Calculated properties

Ba4AsO (space group Cm); r2SCAN+rVV10; energy above the convex hull: 91 meV per atom; cohesive energy per atom: 3.90 eV/atom; density ρ: 3.97 g/cm³
HfPtCuAl (space group F-43m); r²SCAN; real dielectric function ε1(633 nm): -3.9; imaginary part of the dielectric function at 633 nm: 17
NiCoMnS3 (space group P21/m); r2SCAN+rVV10; C11: 40.5 GPa; C12: 16.0 GPa; C13: 26.1 GPa; C22: 108 GPa; C23: 17.1 GPa; C33: 82.6 GPa
BaCa2P2 (space group P-3m1), +1.5% uniaxial strain along [11-20]; MACE-MPA-0 (machine-learned potential); energy difference ΔE with respect to the unstrained lattice: 1.065 meV per atom; σ_uniaxial (tensile > 0): 0.745 GPa